r2SCAN run on TiTa₂Nb₃ (space group P4/mmm, no. 123) (remark: without LO-TO splitting) finished: ω_max(Γ) = 209 cm^-1
HSE06 run on TlTmTe₂ (space group R3̄m, no. 166) (remark: 4f levels left out) finished: calculated band gap Eg = 0.99 eV
r2SCAN run on Lu₃Y₁₃O₂₄ (space group C2, no. 5) finished: volume = 14.7 Å^3/atom
r2SCAN run on ilmenite-type KSbO₃ finished: Sb quadrupolar coupling magnitude = 27.2 MHz, highest nuclear quadrupole resonance frequency of antimony = 8.15 MHz, electric field gradient (EFG) Vzz at oxygen nuclei = 8.99 ×10²¹ V/m², η of the EFG at O = 0.84, O quadrupolar coupling magnitude = 5.57 MHz, highest nuclear quadrupole resonance frequency of oxygen = 1.51 MHz
r2SCAN with spin–orbit coupling run on tetragonal KN₃, hole transport finished: maximum S²σ/τ at 300 K = 9.5 ×10¹⁰ W/(m K² s), maximum S²σ/τ at 600 K = 24 ×10¹⁰ W/(m K² s), maximum S²σ/τ at 900 K = 31 ×10¹⁰ W/(m K² s)
r2SCAN+rVV10 run on Pnna GeAsSe(001) on I4/mmm CsAuCl3(001) finished: interface separation energy = 0.17 J m⁻², shortest interatomic distance across the interface = 3.45 Å, interfacial dipole = 0.30 eV
r2SCAN run on AgPdTe (space group F4̄3m, no. 216) finished: unscreened plasma energy of the conduction electrons = 5.29 eV, energy of the lowest-lying plasmon = 1.88 eV, transparency window width above the plasmon energy = 0.00 eV, total solar absorptance of an opaque surface = 47 %, T_vis of a 10 nm film = 63 %, ⟨ε2^inter⟩ (800–2500 nm) = 12
r2SCAN run on Cu₂MgF₈ (space group P2₁/c, no. 14) finished: net magnetization = 0.00 μ_B/atom
r2SCAN+rVV10 run on AgHg₂InSe₄ (space group Cm, no. 8) finished: E_form = -0.35 eV atom⁻¹
r2SCAN+rVV10 run on C₈H₈N₂S (space group P1̄, no. 2) finished: C11 = 23.7 GPa, C12 = 9.6 GPa, C13 = 8.5 GPa, C22 = 17.5 GPa, C23 = 4.4 GPa, C33 = 26.6 GPa
HSE06 run on CrPd₅Cu₂ (space group I4/mmm, no. 139) (remark: not the ground state; doubtful: the cell isn't fully relaxed) finished: calculated band gap Eg = 0.00 eV
r2SCAN+rVV10 and r2SCAN run on hexagonal BaBr₂ finished: peak center of the strongest Raman line = 126 cm^-1, strongest Raman peak area as % of total spectral area = 24, scattering efficiency of the most intense Raman band = 24 ×10⁻⁹ per cm per sr, Raman scattering efficiency dS/dΩ summed over all modes = 100 ×10⁻⁹ per cm per sr, average ion-clamped dielectric constant = 3.51
HSE06 with spin–orbit coupling run on InAs₀.₅P₀.₃₁₂₅Sb₀.₁₈₇₅–InAs₀.₂₅P₀.₅Sb₀.₂₅ heterointerface, pseudomorphic on GaSb(001) finished: barrier height for electrons going from InAs₀.₅P₀.₃₁₂₅Sb₀.₁₈₇₅ to InAs₀.₂₅P₀.₅Sb₀.₂₅ = 0.100 eV, barrier height for holes going from InAs₀.₅P₀.₃₁₂₅Sb₀.₁₈₇₅ to InAs₀.₂₅P₀.₅Sb₀.₂₅ = 0.024 eV, calculated energy gap of InAs₀.₅P₀.₃₁₂₅Sb₀.₁₈₇₅ = 0.349 eV, calculated energy gap of InAs₀.₂₅P₀.₅Sb₀.₂₅ = 0.474 eV
r2SCAN run on La₂Ge₂VN₅ (space group P2₁, no. 4) finished: E_form = -1.02 eV atom⁻¹
r2SCAN+rVV10 run on SrIn₂Bi₂ (space group Cmcm, no. 63) finished: strontium 4d density of states at the Fermi energy per eV per strontium atom = 0.32, indium 5s density of states at the Fermi energy per eV per indium atom = 0.16, indium 5p density of states at the Fermi energy per eV per indium atom = 0.22, bismuth 6s density of states at the Fermi energy per eV per bismuth atom = 0.024, bismuth 6p density of states at the Fermi energy per eV per bismuth atom = 0.50
SevenNet-0 (machine-learned potential) run on RuRhAu₂ (space group I4̄m2, no. 119) finished: lowest optical phonon frequency at Γ (imaginary shown as negative) = -81.49 cm^-1
r2SCAN run on CoTa₆C₃S₆ (space group C2/m, no. 12) finished: density = 9.50 g/cc, E_hull (compound itself excluded from the hull) = 19 meV atom⁻¹, cohesive energy Ec = 6.80 eV atom⁻¹, DOS at EF = 0.26 per eV per atom
r2SCAN+rVV10 with HSE06 band edges run on In₂TeSe₂ (space group I4₁md, no. 109), V(In) defect, in the growth regime where the defect forms most readily finished: defect formation energy ΔHD,q (q = +1, EF = EV) = 1.28 eV, defect formation energy ΔHD,q (q = -1, EF = EV) = 2.87 eV, defect formation energy ΔHD,q (q = -3, EF = EV) = 6.41 eV
r2SCAN+rVV10 run on C₁₅H₂₃NO₅ (space group P1, no. 1) finished: E_form = -0.30 eV atom⁻¹
HSE06 run on Eu₂Zn(BO₃)₂ (space group C2/m, no. 12) finished: calculated minimum direct band gap = 2.44 eV
r2SCAN run on ScAg₂Zn₉ (space group R3̄m, no. 166) finished: Im ε_inter at ħω = 3 eV = 22, Im ε_inter at ħω = 5 eV = 4.7
r2SCAN run on PdTe₂ (space group Fd3̄m, no. 227) finished: density = 7.00 g/cc, E_hull (compound itself excluded from the hull) = 55 meV atom⁻¹, cohesive energy Ec = 3.16 eV atom⁻¹, DOS at EF = 0.44 per eV per atom; vs experiment: PdTe2 (Cd(OH)2 (C6) type, P-3m1): density 8.3 g/cm³ (single crystal, X-ray density)
r2SCAN+rVV10 run on Y2MgSb4 (space group P-4m2) finished: electric field gradient (EFG) Vzz at yttrium nuclei = 4.07 ×10²¹ V/m², η of the EFG at Y = 0.39, electric field gradient (EFG) Vzz at magnesium nuclei = -0.63 ×10²¹ V/m², η of the EFG at Mg = 0.00, Mg quadrupolar coupling magnitude = 3.05 MHz, highest nuclear quadrupole resonance frequency of magnesium = 0.914 MHz
r2SCAN+rVV10 run on (H₃O)Ag(HSO₄)₂ (space group P2₁/c, no. 14) finished: K/μ = 2.58, longitudinal sound velocity vL = 4.03 km s⁻¹, transverse speed of sound = 2.04 km s⁻¹, Debye-averaged speed of sound = 2.29 km s⁻¹, Debye temperature (ΘD) = 314 K, κph,min = 0.96 W/m·K